Calculated properties

We ran r²SCAN on a randomly mixed alloy of Ti2Al0.5Sn0.5C (space group P63/mmc, No. 194) and found that its volume is 14 Å³ per atom.
When InGaBP3 (space group P3m1) (-1% biaxial strain in the (0001) plane) is calculated with MN15, the computed smallest direct gap is 2.614 eV.
We ran r²SCAN on MnNi5Al4 (space group P4/mmm) and found that its interband ε2 (3 eV) is 11 and its interband ε2 (5 eV) is 8.3.
When substitutional Al on the Ge site in tetragonal BeCdGe2P4 (space group I-4, No. 82) (Wyckoff position 2b at (0, 0, 0.5)) is calculated with HSE, the transition level above valence band (0/-1) is 0.04 eV and the transition level below conduction band (0/-1) is 1.68 eV.